{"formula": "monoclinic Au2RbK2CsP2", "sg": "Pm, #6", "case": "(001) biaxial strain, ε = +2%", "xc": "PET-MAD-S 1.6 (machine-learned potential)", "volume [Å³/atom]": 31.1}
{"formula": "alpha-bismuth orthoniobate", "case": "(121) facet, outermost layer O, subsurface O and 2 O, from the bulk band edges", "xc": "r2SCAN meta-GGA", "surface electron affinity [eV]": 3.95}
{"formula": "Sn3Si6C", "sg": "Imm2", "case": "+3% biaxial strain in the (001) plane, other dimensions held", "xc": "PET-OMat-S (machine-learned potential)", "energy relative to the unstrained cell [meV/atom]": 19.38, "mean in-plane stress, positive in tension [GPa]": 4.391}
{"formula": "tetragonal Pt9Mg2Ge", "sg": "P4/mmm, #123", "xc": "r2SCAN meta-GGA", "permittivity at 633 nm (ε1)": 3.0, "permittivity at 633 nm (ε2)": 36}
{"formula": "rhombohedral TiIn2MnO6", "sg": "R3, #146", "case": "absolute temperature 300 K", "xc": "r2SCAN+U", "lattice thermal conductivity (a) [W/(m K)]": 7.5, "lattice thermal conductivity (b) [W/(m K)]": 7.5, "lattice thermal conductivity (c) [W/(m K)]": 7.2}
{"formula": "MnCoB3", "sg": "Cmcm", "case": "(131) surface", "xc": "r2SCAN meta-GGA", "adsorption energy of O by r2SCAN [eV]": -0.877}
{"formula": "monoclinic digallium trisulfide (Ga2S3)", "sg": "C2/m, #12", "xc": "HSE06 hybrid DFT", "theoretical layer band gap [eV]": 2.62}
{"formula": "monoclinic CrPdBr6", "sg": "C2/m, #12", "xc": "r2SCAN+U+rVV10", "distance to the next valence band of its spin [eV]": 0.00}
{"formula": "tetragonal AlAu12Cu3", "sg": "P4/mmm, #123", "xc": "r2SCAN meta-GGA", "electrons per atom (filled shells, Cu 3d)": 9.8, "band centre from the Fermi level (filled shells, Cu 3d) [eV]": -2.29, "electrons per atom (filled shells, Au 5d)": 9.7, "band centre from the Fermi level (filled shells, Au 5d) [eV]": -4.77, "electrons per atom (filled shells, Al 3p)": 2.5, "band centre from the Fermi level (filled shells, Al 3p) [eV]": -4.69}
{"formula": "monoclinic CoAgRbCl6", "sg": "C2, #5", "xc": "HSE06 hybrid DFT", "theoretical least direct gap [eV]": 1.37}
{"formula": "orthorhombic Al4PdSr", "sg": "Pmma, #51", "xc": "r2SCAN meta-GGA", "interband ε2 (0.5 eV)": 19, "interband ε2 (0.75 eV)": 20, "interband ε2 (1 eV)": 27, "interband ε2 (1.25 eV)": 32, "interband ε2 (1.5 eV)": 35, "interband ε2 (2 eV)": 28}
{"formula": "antiperovskite InPr3N", "sg": "Pm-3m, #221", "xc": "r2SCAN+rVV10", "plasma frequency [eV]": 3.19, "rms Fermi velocity [×10⁵ m/s]": 5.37, "resistivity times mean free path [×10⁻¹⁶ Ω m²]": 25.8}